Simulation summary

Q: What does DFT-LDA give for ZrNi2Si2 (space group Fmmm)?
A: The unit cell volume is 261.9 Å³ and the number of formula units Z is 4.

Q: What does PET-OMAD-S (machine-learned potential) give for MgZrOs2C4 (space group P4mm)?
A: The volume of the unit cell (8 atoms) is 95.12 Å³.

Task: estimate the HSE06 hybrid DFT result for monoclinic Ca2LaFe2GaO8 (space group Pm, #6).
Answer: unit cell volume (Z = 2) 341.3 Å³

Task: estimate the r²SCAN+U+rVV10 result for tetragonal VF5 (space group I4/m, #87).
Answer: unit-cell volume (12 atoms) 146.4 Å³